- Ni<sub>4</sub>Rh<sub>3</sub>Cu in I4/mmm: r²SCAN g(E<sub>F</sub>) 0.80 per eV per atom
- V5Fe4Co in P4/mmm: r²SCAN cobalt electric field gradient (V<sub>zz</sub>) 0.13 ×10²¹ V/m², asymmetry parameter of the electric field gradient at Co 0.00, magnitude of e²qQ/h at the Co site 1.35 MHz, highest Co NQR frequency 0.289 MHz